DFT results

triclinic SiO<sub>2</sub> [P1] by PET-MAD-S 1.6+D3(BJ) (machine-learned potential) => cell volume (Z = 4) 202.6 Å³, volume per atom 16.88 Å³
rock-salt PbSe [Fm-3m] by PBEsol => cell volume 226.7 Å³, number of atoms in the cell 8
rhombohedral AlScN<sub>2</sub> [R-3m] by PBE => cell volume (hexagonal axes) 120.0 Å³, number of formula units Z 3
hexagonal Zn<sub>5</sub>Mo [P-62m] by HISS => cell volume (6 atoms) 86.54 Å³
orthorhombic MnCu<sub>3</sub>O<sub>4</sub> [Pnnm] by r2SCAN => cell volume (Z = 2) 175.5 Å³
LaRhGe2 [Cmcm] by r2SCAN+rVV10 => cell volume (Z = 4) 327.4 Å³
tetragonal Ru<sub>2</sub>TiMg [P4/mmm] by MS-PBEl => cell volume (Z = 1) 59.22 Å³, volume per atom 14.81 Å³
WN [P63/mmc] by PET-OMat-S (machine-learned potential) => cell volume 41.07 Å³, number of atoms in the cell 4, volume per atom 10.27 Å³
orthorhombic Sn<sub>6</sub>Fe<sub>6</sub>Er [Cmcm] by r2SCAN => cell volume 1810 Å³, number of atoms in the cell 104
tetragonal PtTe<sub>3</sub> [P4/mmm] by SCAN => cell volume 100.6 Å³, number of atoms in the cell 4, volume per atom 25.15 Å³
orthorhombic Pb<sub>2</sub>CsCl<sub>5</sub> [Immm] by r2SCAN+rVV10 => cell volume (16 atoms) 485.8 Å³
HgGeS [Pmn21] by PBEsol => cell volume (Z = 2) 137.9 Å³